compound  space group  functional  result
CaZn10Al2  Fmmm  DFT-r2SCAN  EFG tensor eigenvalue V_zz for Ca 0.58 ×10²¹ V/m²; Ca quadrupolar asymmetry parameter η_Q 0.20; Ca quadrupolar coupling constant C_Q (absolute value) 0.576 MHz; highest ν_NQR(Ca) 0.123 MHz; EFG tensor eigenvalue V_zz for Al 0.47 ×10²¹ V/m²; Al quadrupolar asymmetry parameter η_Q 0.73
K2TlAl3F12  R-3m  DFT-r2SCAN  EFG tensor eigenvalue V_zz for Al -3.08 ×10²¹ V/m²; Al quadrupolar asymmetry parameter η_Q 0.04; Al quadrupolar coupling constant C_Q (absolute value) 10.9 MHz; highest ν_NQR(Al) 3.28 MHz
C28H16Cd2N4O8  P-1  r²SCAN+rVV10  EFG tensor eigenvalue V_zz for Cd -8.78 ×10²¹ V/m²; Cd quadrupolar asymmetry parameter η_Q 0.50
BaCuPuS3  Cmcm  DFT-r2SCAN  EFG tensor eigenvalue V_zz for Ba 2.77 ×10²¹ V/m²; Ba quadrupolar asymmetry parameter η_Q 0.58; Ba quadrupolar coupling constant C_Q (absolute value) 15.8 MHz; highest ν_NQR(Ba) 8.35 MHz; EFG tensor eigenvalue V_zz for Cu -1.70 ×10²¹ V/m²; Cu quadrupolar asymmetry parameter η_Q 0.44
Cs2LiAmI6  Fm-3m  r²SCAN+rVV10  EFG tensor eigenvalue V_zz for Cs -0.32 ×10²¹ V/m²; Cs quadrupolar asymmetry parameter η_Q 0.00; Cs quadrupolar coupling constant C_Q (absolute value) 0.027 MHz; highest ν_NQR(Cs) 0.006 MHz; EFG tensor eigenvalue V_zz for Li 0.00 ×10²¹ V/m²; EFG tensor eigenvalue V_zz for I 14.5 ×10²¹ V/m²
La2Pt3Ge  Fmmm  DFT-r2SCAN  EFG tensor eigenvalue V_zz for Ge 5.92 ×10²¹ V/m²; Ge quadrupolar asymmetry parameter η_Q 0.24; Ge quadrupolar coupling constant C_Q (absolute value) 28.1 MHz; highest ν_NQR(Ge) 4.65 MHz
SrLaMg6  Amm2  DFT-r2SCAN  EFG tensor eigenvalue V_zz for Sr -2.27 ×10²¹ V/m²; Sr quadrupolar asymmetry parameter η_Q 0.32; Sr quadrupolar coupling constant C_Q (absolute value) 16.8 MHz; highest ν_NQR(Sr) 2.77 MHz; EFG tensor eigenvalue V_zz for La 4.61 ×10²¹ V/m²; La quadrupolar asymmetry parameter η_Q 0.14
C16H8Cl2CuN2O4  P21  r²SCAN+rVV10  EFG tensor eigenvalue V_zz for Cu -3.56 ×10²¹ V/m²; Cu quadrupolar asymmetry parameter η_Q 0.61; Cu quadrupolar coupling constant C_Q (absolute value) 19.0 MHz; highest ν_NQR(Cu) 10.1 MHz
SrLaPt2Ga2  P-3m1  DFT-r2SCAN  EFG tensor eigenvalue V_zz for Sr -5.43 ×10²¹ V/m²; Sr quadrupolar asymmetry parameter η_Q 0.00; Sr quadrupolar coupling constant C_Q (absolute value) 40.0 MHz; highest ν_NQR(Sr) 6.67 MHz; EFG tensor eigenvalue V_zz for La -8.48 ×10²¹ V/m²; La quadrupolar asymmetry parameter η_Q 0.00
Na2ScNpTe4  P2/m  r²SCAN+rVV10  EFG tensor eigenvalue V_zz for Sc -0.51 ×10²¹ V/m²; Sc quadrupolar asymmetry parameter η_Q 0.63; Sc quadrupolar coupling constant C_Q (absolute value) 2.71 MHz; highest ν_NQR(Sc) 0.556 MHz
NbCo3B2  P6/mmm  DFT-r2SCAN  EFG tensor eigenvalue V_zz for Nb -7.38 ×10²¹ V/m²; Nb quadrupolar asymmetry parameter η_Q 0.00; Nb quadrupolar coupling constant C_Q (absolute value) 57.1 MHz; highest ν_NQR(Nb) 9.51 MHz; EFG tensor eigenvalue V_zz for Co -0.66 ×10²¹ V/m²; Co quadrupolar asymmetry parameter η_Q 0.15
Cs2AcBiS4  P2/m  r²SCAN+rVV10  EFG tensor eigenvalue V_zz for Bi -2.81 ×10²¹ V/m²; Bi quadrupolar asymmetry parameter η_Q 0.99; Bi quadrupolar coupling constant C_Q (absolute value) 28.6 MHz; highest ν_NQR(Bi) 4.37 MHz; EFG tensor eigenvalue V_zz for Ac 17.7 ×10²¹ V/m²; Ac quadrupolar asymmetry parameter η_Q 0.37
Na4La3AcSe8  R-3m  r²SCAN+rVV10  EFG tensor eigenvalue V_zz for La 3.29 ×10²¹ V/m²; La quadrupolar asymmetry parameter η_Q 0.27; La quadrupolar coupling constant C_Q (absolute value) 16.4 MHz; highest ν_NQR(La) 3.49 MHz; EFG tensor eigenvalue V_zz for Ac 9.17 ×10²¹ V/m²; Ac quadrupolar asymmetry parameter η_Q 0.00
Y3Pt12Sn  P4/mmm  DFT-r2SCAN  EFG tensor eigenvalue V_zz for Sn -1.35 ×10²¹ V/m²; Sn quadrupolar asymmetry parameter η_Q 0.00
CoNi3Pd4  C2/m  DFT-r2SCAN  EFG tensor eigenvalue V_zz for Co 3.11 ×10²¹ V/m²; Co quadrupolar asymmetry parameter η_Q 0.19; Co quadrupolar coupling constant C_Q (absolute value) 31.6 MHz; highest ν_NQR(Co) 6.74 MHz
Hf5AlPb2  I4/mcm  DFT-r2SCAN  EFG tensor eigenvalue V_zz for Al 1.40 ×10²¹ V/m²; Al quadrupolar asymmetry parameter η_Q 0.00; Al quadrupolar coupling constant C_Q (absolute value) 4.96 MHz; highest ν_NQR(Al) 1.49 MHz; EFG tensor eigenvalue V_zz for Pb 29.4 ×10²¹ V/m²; Pb quadrupolar asymmetry parameter η_Q 0.89
Nb4SiTe4  Pbam  r²SCAN+rVV10  EFG tensor eigenvalue V_zz for Si 3.14 ×10²¹ V/m²; Si quadrupolar asymmetry parameter η_Q 0.08
YOsB2  Pnma  DFT-r2SCAN  EFG tensor eigenvalue V_zz for Y 3.17 ×10²¹ V/m²; Y quadrupolar asymmetry parameter η_Q 0.10; B quadrupolar asymmetry parameter η_Q 0.88; B quadrupolar coupling constant C_Q (absolute value) 0.343 MHz; highest ν_NQR(B) 0.192 MHz
TaRu2Zn  P4/mmm  DFT-r2SCAN  EFG tensor eigenvalue V_zz for Ta 6.04 ×10²¹ V/m²; Ta quadrupolar asymmetry parameter η_Q 0.00; Ta quadrupolar coupling constant C_Q (absolute value) 463 MHz; highest ν_NQR(Ta) 99.2 MHz; EFG tensor eigenvalue V_zz for Ru -6.58 ×10²¹ V/m²; Ru quadrupolar asymmetry parameter η_Q 0.00
GaCrRhO6  P4_2nm  DFT-r2SCAN  EFG tensor eigenvalue V_zz for Ga 2.12 ×10²¹ V/m²; Ga quadrupolar asymmetry parameter η_Q 0.88; Ga quadrupolar coupling constant C_Q (absolute value) 8.75 MHz; highest ν_NQR(Ga) 4.91 MHz; EFG tensor eigenvalue V_zz for Cr -5.81 ×10²¹ V/m²; Cr quadrupolar asymmetry parameter η_Q 0.93
Bi4Cu3V2O14  P-1  DFT-r2SCAN  EFG tensor eigenvalue V_zz for V 1.70 ×10²¹ V/m²; V quadrupolar asymmetry parameter η_Q 0.23; V quadrupolar coupling constant C_Q (absolute value) 2.13 MHz; highest ν_NQR(V) 0.455 MHz
spinel Lu2FeS4  -  DFT-r2SCAN  EFG tensor eigenvalue V_zz for Lu 3.19 ×10²¹ V/m²; Lu quadrupolar asymmetry parameter η_Q 0.58; Lu quadrupolar coupling constant C_Q (absolute value) 269 MHz; highest ν_NQR(Lu) 55.7 MHz; EFG tensor eigenvalue V_zz for Fe 17.8 ×10²¹ V/m²; Fe quadrupolar asymmetry parameter η_Q 0.00
Sc2Rh5AgB2  P4/mbm  DFT-r2SCAN  EFG tensor eigenvalue V_zz for Sc 1.61 ×10²¹ V/m²; Sc quadrupolar asymmetry parameter η_Q 0.96; Sc quadrupolar coupling constant C_Q (absolute value) 8.55 MHz; highest ν_NQR(Sc) 1.65 MHz; EFG tensor eigenvalue V_zz for B 0.48 ×10²¹ V/m²; B quadrupolar asymmetry parameter η_Q 0.45
DyPd2Ga  Pnma  DFT-r2SCAN  EFG tensor eigenvalue V_zz for Pd -6.23 ×10²¹ V/m²; Pd quadrupolar asymmetry parameter η_Q 0.77; Pd quadrupolar coupling constant C_Q (absolute value) 99.4 MHz; highest ν_NQR(Pd) 27.3 MHz; EFG tensor eigenvalue V_zz for Ga 4.93 ×10²¹ V/m²; Ga quadrupolar asymmetry parameter η_Q 0.10
Hf2AuZn6  P-3m1  DFT-r2SCAN  EFG tensor eigenvalue V_zz for Hf 15.7 ×10²¹ V/m²; Hf quadrupolar asymmetry parameter η_Q 0.00; Hf quadrupolar coupling constant C_Q (absolute value) 1278 MHz; highest ν_NQR(Hf) 274 MHz; EFG tensor eigenvalue V_zz for Zn 2.32 ×10²¹ V/m²; Zn quadrupolar asymmetry parameter η_Q 0.74
KAsClF3  P-1  DFT-r2SCAN  EFG tensor eigenvalue V_zz for K -0.69 ×10²¹ V/m²; K quadrupolar asymmetry parameter η_Q 0.95; K quadrupolar coupling constant C_Q (absolute value) 1.01 MHz; highest ν_NQR(K) 0.575 MHz; EFG tensor eigenvalue V_zz for As -23.6 ×10²¹ V/m²; As quadrupolar asymmetry parameter η_Q 0.12
Cs2RbGe2Br7  C2/m  r²SCAN+rVV10  EFG tensor eigenvalue V_zz for Cs -1.61 ×10²¹ V/m²; Cs quadrupolar asymmetry parameter η_Q 0.27; Cs quadrupolar coupling constant C_Q (absolute value) 0.133 MHz; highest ν_NQR(Cs) 0.028 MHz; EFG tensor eigenvalue V_zz for Rb 0.57 ×10²¹ V/m²; Rb quadrupolar asymmetry parameter η_Q 0.27
UNi2SiC  Cmcm  DFT-r2SCAN  EFG tensor eigenvalue V_zz for Ni -2.63 ×10²¹ V/m²; Ni quadrupolar asymmetry parameter η_Q 0.02; Ni quadrupolar coupling constant C_Q (absolute value) 10.3 MHz; highest ν_NQR(Ni) 5.16 MHz; EFG tensor eigenvalue V_zz for Si 1.64 ×10²¹ V/m²; Si quadrupolar asymmetry parameter η_Q 0.72
C16H24CdN8O8  P-1  r²SCAN+rVV10  EFG tensor eigenvalue V_zz for Cd -7.26 ×10²¹ V/m²; Cd quadrupolar asymmetry parameter η_Q 0.95
EuAl2Se4  Cccm  r²SCAN+rVV10  EFG tensor eigenvalue V_zz for Eu 5.94 ×10²¹ V/m²; Eu quadrupolar asymmetry parameter η_Q 0.49; Eu quadrupolar coupling constant C_Q (absolute value) 130 MHz; highest ν_NQR(Eu) 37.3 MHz; EFG tensor eigenvalue V_zz for Al -0.88 ×10²¹ V/m²; Al quadrupolar asymmetry parameter η_Q 0.32
K2SiTe3O12  R-3m  DFT-r2SCAN  EFG tensor eigenvalue V_zz for K 0.35 ×10²¹ V/m²; K quadrupolar asymmetry parameter η_Q 0.00; K quadrupolar coupling constant C_Q (absolute value) 0.511 MHz; highest ν_NQR(K) 0.255 MHz; EFG tensor eigenvalue V_zz for Si -0.24 ×10²¹ V/m²; Si quadrupolar asymmetry parameter η_Q 0.00
FePt5Cu2  I4/mmm  DFT-r2SCAN  EFG tensor eigenvalue V_zz for Fe -1.76 ×10²¹ V/m²; Fe quadrupolar asymmetry parameter η_Q 0.00; EFG tensor eigenvalue V_zz for Cu -0.06 ×10²¹ V/m²; Cu quadrupolar asymmetry parameter η_Q 0.00; Cu quadrupolar coupling constant C_Q (absolute value) 0.343 MHz; highest ν_NQR(Cu) 0.171 MHz